DFT results

Crystal & Space group & Method & Result \\
\hline
YbNi2P2 & I4/mmm & DFT-PBEsol & conventional cell volume (10 atoms) 134.2 Å³; volume per atom 13.42 Å³ \\
gurimite (Ba₃V₂O₈) & - & HSEsol & unit cell volume (hexagonal axes, 39 atoms) 597.5 Å³ \\